When OsPdAs (F-43m) is calculated with PBEsol+DMFT, the max. long-lived d moment (PM state) is 0.000 μ_B, the max. instantaneous d moment is 0.783 μ_B and the quasiparticle mass enhancement is 1.007.
When a Mn2HfWO8(010) slab (Cmmm) (7.0 Å slab) is calculated with PBEsol+DMFT (remark: not the ground state), the max. long-lived d moment (PM state) is 3.913 μ_B and the max. instantaneous d moment is 3.988 μ_B.
When Ti5Ga (Cmmm) is calculated with PBEsol+DMFT, the max. long-lived d moment (PM state) is 0.274 μ_B, the max. instantaneous d moment is 1.678 μ_B and the quasiparticle mass enhancement is 1.244.
When tetragonal Fe2B (I4/mcm) (at 16 GPa) is calculated with PBEsol+DMFT, the max. long-lived d moment (PM state) is 0.857 μ_B, the max. instantaneous d moment is 1.929 μ_B and the quasiparticle mass enhancement is 2.109.
When Ti2Al3Pt3 (R-3m) (1/1 superlattice) is calculated with PBEsol+DMFT, the max. long-lived d moment (PM state) is 0.163 μ_B, the max. instantaneous d moment is 1.624 μ_B and the quasiparticle mass enhancement is 1.116.
We ran PBEsol+DMFT on NbRu2Al6 (Fmmm) and found that its max. long-lived d moment (PM state) is 0.685 μ_B, its max. instantaneous d moment is 1.855 μ_B and its quasiparticle mass enhancement is 1.358.
When Cu4O3 (I41/amd) (-1.6% biaxial strain in the (110) plane) is calculated with PBEsol+DMFT, the max. long-lived d moment (PM state) is 0.838 μ_B and the max. instantaneous d moment is 0.944 μ_B.
When MoAlB MAB phase is calculated with PBEsol+DMFT, the max. long-lived d moment (PM state) is 0.000 μ_B, the max. instantaneous d moment is 1.704 μ_B and the quasiparticle mass enhancement is 1.071.
When Ag2MnGaSe4 (Fmm2) is calculated with PBEsol+DMFT, the max. long-lived d moment (PM state) is 4.218 μ_B and the max. instantaneous d moment is 4.301 μ_B.
When ZrTi2N3 (R32) is calculated with PBEsol+DMFT, the max. long-lived d moment (PM state) is 0.113 μ_B, the max. instantaneous d moment is 1.470 μ_B and the quasiparticle mass enhancement is 1.135.
We ran PBEsol+DMFT on TiW3CN3 (Pmm2) and found that its max. long-lived d moment (PM state) is 0.059 μ_B, its max. instantaneous d moment is 1.430 μ_B and its quasiparticle mass enhancement is 1.021.
When Co substituting for Hg in HgTe (P3221) (8.33% Co) is calculated with PBEsol+DMFT, the max. long-lived d moment (PM state) is 2.744 μ_B and the max. instantaneous d moment is 2.817 μ_B.
We ran PBEsol+DMFT on Ca2MnN3 (P-1) and found that its max. long-lived d moment (PM state) is 0.592 μ_B, its max. instantaneous d moment is 1.895 μ_B and its quasiparticle mass enhancement is 1.639.
We ran PBEsol+DMFT on L12 PtNi3 (Pm-3m) and found that its max. long-lived d moment (PM state) is 0.327 μ_B, its max. instantaneous d moment is 1.056 μ_B and its quasiparticle mass enhancement is 2.016.
When Ta4NbSe4 (I4/m) is calculated with PBEsol+DMFT, the max. long-lived d moment (PM state) is 0.063 μ_B, the max. instantaneous d moment is 1.601 μ_B and the quasiparticle mass enhancement is 1.008.
We ran PBEsol+DMFT on D019 Fe3Ga (P63/mmc) and found that its max. long-lived d moment (PM state) is 1.463 μ_B, its max. instantaneous d moment is 2.184 μ_B and its quasiparticle mass enhancement is 3.748.